Calculations on Pd2AgBi (space group No. 123) with r2SCAN yield a L* value of 82, an a* (CIELAB colour) of -1, a color parameter b* of 1 and a chroma in the CIE L*a*b* colour space of 2.
Calculations on Sr4Cu3Mn2O4S4 (space group No. 72) with r2SCAN yield a G-modulus of 55.6 GPa, a Young's modulus E of 139 GPa, a lateral contraction ratio ν of 0.25, a ρ of 5.11 g/cm3, a B of 88.4 GPa and a universal elastic anisotropy index of 0.40.
With r2SCAN+U, we obtain for CaMn2O4 (space group No. 11) a splitting between the top valence band and the next same-spin band of 0.00 eV.
With GW (G0W0 from PBEsol), we obtain for TlCdRhCl6 (space group P312) (-1% biaxial strain in the (10-10) plane) a calculated Eg of 3.2 eV.